InGa3Se4Te2 in Cm was studied in DFT (PBEsol), where its formation energy equals -0.43 eV atom⁻¹.

ordered Cs0.5K0.5Li2As0.5P0.5 in Pmm2 was studied in PET-MAD-S 1.6+D3(BJ) (machine-learned potential), where its GH equals 14.99 GPa, its isotropic Young's modulus in the Voigt–Reuss–Hill (VRH) scheme equals 36.66 GPa, its Poisson's ratio from the Hill-averaged bulk and shear moduli equals 0.223, its polycrystalline longitudinal elastic wave velocity vl equals 3.957 km/s, its transverse sound velocity vt of the polycrystalline aggregate equals 2.364 km/s and its Debye temperature (elastic) equals 271.4 K.

Within r²SCAN and r²SCAN+rVV10, SmTlTe2 in R-3m is found to have a low-frequency dielectric constant of 20.5.

Within r²SCAN + SOC, PaInBa2O6 in Fm-3m is found to have a spin splitting of the valence band of 0.00 meV, a VB spin-splitting coefficient α of 0.00 eV Å, an energy separation of the spin-split conduction bands of 0.00 meV and a coefficient α of the linear-in-k spin splitting in the conduction band of 0.00 eV Å.

Within r²SCAN with HSE06 band edges, N on S's site in AgCd2AlS4 in I-42m (in the growth that favours it most) is found to have a defect formation enthalpy with the Fermi energy at midgap of 3.10 eV.

Within DFT (r2SCAN), Hf5Sc in P-62m is found to have a Re(ε) at 633 nm of 7.4 and an ε″(633 nm) of 21.

Sn2RuLa4 in C2/m was studied in DFT (r2SCAN), where its mean interband ε″ (800–2500 nm) equals 27.

Within r²SCAN+rVV10, BeCs2GeSe4 in Fddd is found to have an avg. Bader vol. (Cs) of 39.1 Å3, an avg. Bader vol. (Be) of 2.4 Å3, an avg. Bader vol. (Ge) of 14.9 Å3 and an avg. Bader vol. (Se) of 39.9 Å3.